r²SCAN run on ordered CuIn0.5Ga0.5Se2 (I-4) finished: static εr = 13
GGA-PBEsol run on Cd2Cl2F4InTl (I4mm), P = 4 GPa (remark: doubtful: two programs disagree under PBEsol) finished: static εr = 21
r²SCAN run on ordered Ga0.25Al0.75P0.75Sb0.25 (Pmm2), using the GaAl3P3As cell parameters (remark: doubtful) finished: static εr = 10
GGA-PBEsol run on H2K2SSe (Pm) finished: static εr = 7